We ran r²SCAN on LaY2Ni (Pnma) and found that its nearest neighbours (La–Ni) is 2.63 Å and its nearest neighbours (Y–Ni) is 2.80 Å.

We ran r²SCAN on Pt₄Mo (I4/m) and found that its nearest neighbours (Pt–Pt) is 2.74 Å and its nearest neighbours (Mo–Pt) is 2.76 Å.

We ran r²SCAN on La3Zn2Ga (Cmmm) and found that its nearest neighbours (La–Ga) is 3.23 Å and its nearest neighbours (La–Zn) is 3.23 Å.

When MnNi5Zn4 (P4/mmm) is calculated with r²SCAN, the nearest neighbours (Ni–Zn) is 2.47 Å and the nearest neighbours (Mn–Ni) is 2.50 Å.

We ran r²SCAN on InCu₆Sc₁₂ (Im3̄) and found that its nearest neighbours (Cu–Cu) is 2.36 Å, its nearest neighbours (Sc–Cu) is 2.51 Å and its nearest neighbours (Sc–In) is 3.20 Å.

When Y4CoPd3 (Pmm2) is calculated with r²SCAN, the nearest neighbours (Co–Pd) is 2.80 Å, the nearest neighbours (Pd–Pd) is 2.85 Å, the nearest neighbours (Y–Co) is 2.85 Å and the nearest neighbours (Y–Pd) is 2.92 Å.

We ran r2SCAN+rVV10 on NpTl₈Se₆ (R3̄) and found that its nearest neighbours (Np–Se) is 2.85 Å and its nearest neighbours (Tl–Se) is 2.95 Å.

We ran r²SCAN on Ga₉In₂Ca₃ (Immm) and found that its nearest neighbours (Ga–Ga) is 2.50 Å, its nearest neighbours (In–Ga) is 2.80 Å and its nearest neighbours (Ca–Ga) is 3.19 Å.

We ran r²SCAN on Fe2Ge3 (R-3c) and found that its nearest neighbours (Fe–Ge) is 2.35 Å.

When Gd4VO4Se4 (C2/m) is calculated with r²SCAN, the nearest neighbours (V–O) is 1.83 Å, the nearest neighbours (Gd–O) is 2.25 Å, the nearest neighbours (V–Se) is 2.62 Å and the nearest neighbours (Gd–Se) is 3.00 Å.

We ran r²SCAN on Ga₃ZnPt₄Sr₂ (P4̄m2) and found that its nearest neighbours (Pt–Ga) is 2.52 Å, its nearest neighbours (Pt–Zn) is 2.57 Å and its nearest neighbours (Sr–Pt) is 3.33 Å.

When SnVO2 (R-3m) is calculated with r²SCAN, the nearest neighbours (V–O) is 2.04 Å and the nearest neighbours (Sn–O) is 2.29 Å.

When MnMgF₅ (P1̄) is calculated with r2SCAN+U, the nearest neighbours (Mn–F) is 1.83 Å and the nearest neighbours (Mg–F) is 1.94 Å.

We ran r²SCAN on AuMoZrHf (P4mm) and found that its nearest neighbours (Hf–Mo) is 2.85 Å, its nearest neighbours (Zr–Mo) is 2.86 Å and its nearest neighbours (Hf–Au) is 2.95 Å.

We ran r2SCAN+rVV10 on Sb₄PTe₇ (P3̄m1) and found that its nearest neighbours (P–Te) is 2.89 Å and its nearest neighbours (Sb–Te) is 2.99 Å.

We ran r2SCAN+U on TiFeBi₂O₆ (P2₁/c) and found that its nearest neighbours (Ti–O) is 1.98 Å, its nearest neighbours (Fe–O) is 2.06 Å and its nearest neighbours (Bi–O) is 2.26 Å.

We ran r²SCAN on Fe₄MoTi (F4̄3m) and found that its nearest neighbours (Fe–Fe) is 2.40 Å, its nearest neighbours (Mo–Fe) is 2.82 Å and its nearest neighbours (Ti–Fe) is 2.82 Å.

We ran r²SCAN on Ta₂SrBa₃O₉ (P3̄m1) and found that its nearest neighbours (Ta–O) is 1.90 Å, its nearest neighbours (Sr–O) is 2.38 Å and its nearest neighbours (Ba–O) is 2.92 Å.

We ran r2SCAN+rVV10 on C₁₃H₁₀CuN₂O₆ (P1̄) and found that its nearest neighbours (H–O) is 0.98 Å, its nearest neighbours (H–C) is 1.08 Å, its nearest neighbours (C–O) is 1.23 Å, its nearest neighbours (N–C) is 1.33 Å and its nearest neighbours (Cu–O) is 1.94 Å.

When Pd₃La₂P₄ (P4̄m2) is calculated with r²SCAN, the nearest neighbours (P–P) is 2.23 Å, the nearest neighbours (Pd–P) is 2.47 Å and the nearest neighbours (La–Pd) is 3.09 Å.

We ran r2SCAN+rVV10 on Sn₂Cs₄Te₇ (C2/c) and found that its nearest neighbours (Sn–Te) is 2.70 Å, its nearest neighbours (Te–Te) is 2.74 Å and its nearest neighbours (Cs–Te) is 3.80 Å.

When Co2Ni7Pt2 (C2/m) is calculated with r²SCAN, the nearest neighbours (Ni–Ni) is 2.40 Å, the nearest neighbours (Co–Ni) is 2.41 Å and the nearest neighbours (Ni–Pt) is 2.51 Å.

When Ti2Nb3Sn2 (C2/m) is calculated with r²SCAN, the nearest neighbours (Nb–Nb) is 2.79 Å, the nearest neighbours (Ti–Nb) is 2.85 Å and the nearest neighbours (Nb–Sn) is 2.91 Å.

When C₁₂H₁₄Cu₃I₃N₄S (P1̄) is calculated with r2SCAN+rVV10, the nearest neighbours (C–H) is 1.09 Å, the nearest neighbours (C–N) is 1.33 Å, the nearest neighbours (C–S) is 1.81 Å, the nearest neighbours (Cu–N) is 2.00 Å and the nearest neighbours (Cu–I) is 2.51 Å.

When Zn₃MgO₄ (Pmn2₁) is calculated with r²SCAN, the nearest neighbours (Mg–O) is 1.96 Å and the nearest neighbours (Zn–O) is 1.97 Å.

When DyTbTl₂S₄ (P2/m) is calculated with r2SCAN+rVV10, the nearest neighbours (Dy–S) is 2.74 Å, the nearest neighbours (Tb–S) is 2.75 Å and the nearest neighbours (Tl–S) is 3.21 Å.

When Cr2Rh9Ir (P4/mmm) is calculated with r²SCAN, the nearest neighbours (Cr–Rh) is 2.66 Å, the nearest neighbours (Rh–Ir) is 2.68 Å and the nearest neighbours (Rh–Rh) is 2.68 Å.

When InTiZr₂ (P4/mmm) is calculated with r²SCAN, the nearest neighbours (Zr–In) is 3.08 Å and the nearest neighbours (Zr–Ti) is 3.08 Å.

When VSc₂Te₄ (Cm) is calculated with r2SCAN+rVV10, the nearest neighbours (V–Te) is 2.81 Å and the nearest neighbours (Sc–Te) is 2.83 Å.

When WNa₃O₄Cl (P4/nmm) is calculated with r²SCAN, the nearest neighbours (W–O) is 1.78 Å, the nearest neighbours (Na–O) is 2.33 Å and the nearest neighbours (Na–Cl) is 2.58 Å.

When AgMgBa₃ (Cmcm) is calculated with r²SCAN, the nearest neighbours (Ba–Mg) is 3.59 Å and the nearest neighbours (Ba–Ag) is 3.60 Å.

When La2CoCu (P21/m) is calculated with r²SCAN, the nearest neighbours (Co–Cu) is 2.66 Å and the nearest neighbours (La–Co) is 2.83 Å.